DFT results

La3Rh2B2N3 (I4/mmm) was studied in r2SCAN meta-GGA, where its unscreened Drude ħω_p equals 3.74 eV, its minimum unscreened ħω_p over polarizations equals 3.08 eV, its position of the lowest plasmon resonance equals 12.06 eV, its solar absorptance of an opaque sample equals 60 %, its light transmittance τ_v of a 10 nm layer equals 35 % and its width of the hyperbolic region equals 0.14 eV.
Within r2SCAN meta-GGA, Zr2CuGa2 (C2/m) is found to have an unscreened Drude ħω_p of 3.22 eV, a minimum unscreened ħω_p over polarizations of 2.96 eV, a position of the lowest plasmon resonance of 15.87 eV, a solar absorptance of an opaque sample of 47 %, a light transmittance τ_v of a 10 nm layer of 31 % and a width of the hyperbolic region of 0.00 eV.
La2ScPt4Ga3 (P-4m2) was studied in r2SCAN meta-GGA, where its unscreened Drude ħω_p equals 3.48 eV, its minimum unscreened ħω_p over polarizations equals 2.28 eV, its position of the lowest plasmon resonance equals 13.01 eV, its Q_LSP (−ε′/ε″) at 633 nm equals 0.10, its solar absorptance of an opaque sample equals 44 % and its light transmittance τ_v of a 10 nm layer equals 33 %.
CaMg9Pd3 (C2/m) was studied in r2SCAN meta-GGA, where its unscreened Drude ħω_p equals 4.97 eV, its minimum unscreened ħω_p over polarizations equals 4.21 eV, its position of the lowest plasmon resonance equals 10.25 eV, its Q_LSP (−ε′/ε″) at 633 nm equals 2.0, its solar absorptance of an opaque sample equals 21 % and its light transmittance τ_v of a 10 nm layer equals 41 %.
Within r2SCAN meta-GGA, CaLaInSn (Pmmm) is found to have an unscreened Drude ħω_p of 3.70 eV, a minimum unscreened ħω_p over polarizations of 3.51 eV, a position of the lowest plasmon resonance of 11.90 eV, a Q_LSP (−ε′/ε″) at 633 nm of 0.18, a solar absorptance of an opaque sample of 42 % and a light transmittance τ_v of a 10 nm layer of 28 %.
Within r2SCAN meta-GGA, Zn17Al2 (R-3m) is found to have an unscreened Drude ħω_p of 6.50 eV, a minimum unscreened ħω_p over polarizations of 5.57 eV, a position of the lowest plasmon resonance of 12.42 eV, a Q_LSP (−ε′/ε″) at 633 nm of 1.3, a solar absorptance of an opaque sample of 15 % and a light transmittance τ_v of a 10 nm layer of 11 %.
Ta4CoZn (P4/mcc) was studied in r2SCAN meta-GGA, where its unscreened Drude ħω_p equals 3.30 eV, its minimum unscreened ħω_p over polarizations equals 3.23 eV, its position of the lowest plasmon resonance equals 19.65 eV, its solar absorptance of an opaque sample equals 42 %, its light transmittance τ_v of a 10 nm layer equals 19 % and its width of the hyperbolic region equals 0.00 eV.
La6PdGa2 (P-62m) was studied in r2SCAN meta-GGA, where its unscreened Drude ħω_p equals 1.82 eV, its position of the lowest plasmon resonance equals 11.20 eV, its Q_LSP (−ε′/ε″) at 633 nm equals 0.40, its solar absorptance of an opaque sample equals 36 %, its light transmittance τ_v of a 10 nm layer equals 25 % and its width of the hyperbolic region equals 0.00 eV.
Within r2SCAN meta-GGA, ScRuPtAl (F-43m) is found to have an unscreened Drude ħω_p of 2.20 eV, a position of the lowest plasmon resonance of 16.08 eV, a Q_LSP (−ε′/ε″) at 633 nm of 0.18, a solar absorptance of an opaque sample of 46 %, a light transmittance τ_v of a 10 nm layer of 35 % and an average interband ε₂ between 800 and 2500 nm of 44.
Y2NiSe (Cmcm) was studied in r2SCAN meta-GGA, where its unscreened Drude ħω_p equals 2.79 eV, its minimum unscreened ħω_p over polarizations equals 1.80 eV, its position of the lowest plasmon resonance equals 12.69 eV, its Q_LSP (−ε′/ε″) at 633 nm equals 0.15, its solar absorptance of an opaque sample equals 49 % and its light transmittance τ_v of a 10 nm layer equals 43 %.
Within r2SCAN meta-GGA, Ba3Ru2Sn7 (Cmmm) is found to have an unscreened Drude ħω_p of 2.42 eV, a minimum unscreened ħω_p over polarizations of 1.84 eV, a position of the lowest plasmon resonance of 11.44 eV, a Q_LSP (−ε′/ε″) at 633 nm of 0.14, a solar absorptance of an opaque sample of 44 % and a light transmittance τ_v of a 10 nm layer of 36 %.
Within r2SCAN meta-GGA, Hf3Pd12Cu (P4/mmm) is found to have an unscreened Drude ħω_p of 3.58 eV, a minimum unscreened ħω_p over polarizations of 2.64 eV, a position of the lowest plasmon resonance of 9.49 eV, a solar absorptance of an opaque sample of 46 %, a light transmittance τ_v of a 10 nm layer of 11 % and a width of the hyperbolic region of 0.00 eV.